Computed values

Compound, Functional, Calculated band gap [eV]
antifluorite lithium telluride, PBE+D3, 2.44